First-principles data

Gd₃Y₁₃O₂₃ (P1, no. 1) / r²SCAN / unit cell volume 604.5 Å³ / number of atoms in the cell 39 / volume per atom 15.50 Å³
Sc₃Sb₂Se (Immm, no. 71) / HSE / unit cell volume 282.3 Å³ / number of atoms in the cell 12
CsCOF₃ (P2₁/c, no. 14) / r²SCAN / unit cell volume (Z = 4) 436.3 Å³
La₈As₃PSe₄ (C2, no. 5) / r²SCAN / unit cell volume (32 atoms) 924.8 Å³